Computed values

AuSn4Se2S (P2/m, #10) / r2SCAN+rVV10 / reflectance (450 nm): 61 % / reflectance (550 nm): 59 % / reflectance (633 nm): 59 % / reflectance (650 nm): 59 %
Ba5Bi2O2 (Cc), (101) surface / r2SCAN+rVV10 / surface energy: 0.61 J/m2
ErO(OH) (erbium oxide hydroxide) (P21/m, #11), (100) surface, outermost layer H, subsurface 2 O, from the bulk band edges / HSE (remark: 4f levels left out) / surface ionization energy: 6.06 eV
InS (Fm-3m) / DFT-LDA / density of states within about 0.4 eV of the Fermi level: 0.445 states/eV per atom
Li4FeRuO6 (C2, #5) / r2SCAN+U / magnetic moment: 0.00 μB/atom
KRaCl3 (R-3, #148) / r2SCAN+rVV10 shifted to the HSE06 gap / onset of direct absorption at 1 per μm: 6.26 eV / calculated onset above band gap: 0.06 eV / onset of direct absorption at 10 per μm: 6.90 eV / direct absorption at 589 nm: 0.00 per μm / efficiency of an ideal solar cell 0.5 μm thick by direct absorption: 0.0 %
Zn3Mg (P63/mmc) / r²SCAN / volume: 15.6 Å³/atom
LiNbO3-type FeScO3, at 300 K / r2SCAN+U / median free path (heat carriers): 45 nm / median speed (heat carriers): 4.1 km/s / median lifetime (heat carriers): 10 ps
TiRu3Be8 (P3m1, #156) / r²SCAN / unscreened plasma energy of free electrons: 3.20 eV / least unscreened plasma energy over polarisations: 2.38 eV / lowest plasmon: 21.03 eV / sunlight absorbed by an opaque piece: 41 % / daylight through a 10 nm film: 14 % / width of hyperbolic range: 0.00 eV
RbAuS3 (C2/c) / AMSET without the carriers' screening of phonons (r2SCAN's bands fitted to HSE06's, with spin-orbit coupling) / mobility of holes at 600 K by AMSET: 1 cm²/(V s) / peak power factor with holes at 600 K by AMSET: 3.4 μW/(cm K²) / Seebeck coefficient with 10¹⁹ holes per cm³ at 600 K by AMSET: 572 μV/K / peak figure of merit with holes at 600 K for an assumed lattice: 0.19 / mobility of holes at 600 K by AMSET along the second-best axis: 1 cm²/(V s) / rate at which polar phonons scatter holes in the pure crystal at 600 K: 815.4 per ps
Ca7SnN6 (Ibam, #72) / r²SCAN / electron density of states mass: 0.31 m_e / effective density of conduction states at 300 K: 4.4e+18 per cm³ / distance to the next conduction band: 1.33 eV / hole mass: 3.5 m_e / hole density of states mass: 6.5 m_e / effective density of valence states at 300 K: 4.2e+20 per cm³
Ba(AsF6)2 (barium hexafluoroarsenate) (Pm-3m, #221) / r²SCAN / volume: 17.2 Å³/atom
Y2OI3 (C2/m, #12) / r2SCAN+rVV10 / electrons outside the atoms per formula unit: 0.17
MnAu3In (P21/m) / r²SCAN / sizes of spin moments (with spin-orbit coupling, Mn): 4.22 μB
HfZrZnIn (I4/mmm, #139), at 5 GPa / HSE / lowest optical phonon at the zone centre (negative if imaginary): 81.31 cm⁻¹
BaCaZn2Si2 (P-3m1) / r²SCAN / volume: 23.8 Å³/atom
C6H4N2O7U (P212121) / r2SCAN+rVV10 / energy above hull: 167 meV/atom / cohesive energy: 5.62 eV/atom / density: 3.37 g/cm³ / formation energy with spin-orbit coupling: -1.064 eV/atom
Cu2ZnGe0.875Sn0.125S4 (I-42m, #121), random alloy / HSE / calculated gap bowing: 0.12 eV
hexagonal lanthanum sesquioxide (P-3m1, #164), Y dopant on a La site neighboring a Zr dopant on a La site / PBE0 / transition level above valence band (+1/-1): 5.16 eV
CdZn4Te5 (P3m1, #156) / r2SCAN+rVV10 and r2SCAN / electron Frohlich coupling: 0.262 / electron polaron binding: 6.4 meV / electron polaron mass: 0.12 m_e
MnH2CPO6 (C2/m, #12) / r2SCAN+U / highest phonon frequency: 3280 cm-1 / highest longitudinal phonon frequency at gamma: 3280 cm-1 / mean phonon frequency: 729 cm-1 / Debye temperature of the mean phonon frequency: 1398 K / widest phonon gap: 1364 cm-1 / zero point energy: 135.5 meV/atom
Hf3Pt2NiSi3 (Imm2) / PET-OMat-S (machine-learned potential) / bulk modulus: 142 GPa
NiBi2 (Pnma, #62) / r2SCAN+rVV10 / reflectance (450 nm): 58 % / reflectance (550 nm): 60 % / reflectance (633 nm): 62 % / reflectance (650 nm): 62 %
ScPt2B (P6222), (11-22) surface / r²SCAN / work function: 4.48 eV